crystal	symmetry	functional	electrons per atom (filled shells, K 3p)	band centre from the valence band top (filled shells, K 3p) [eV]	electrons per atom (filled shells, P 3p)	band centre from the valence band top (filled shells, P 3p) [eV]	electrons per atom (filled shells, O 2p)	band centre from the valence band top (filled shells, O 2p) [eV]
K3Sr(PO4)2	C2/m	r²SCAN	6.0	-11.45	1.0	-4.38	5.1	-2.18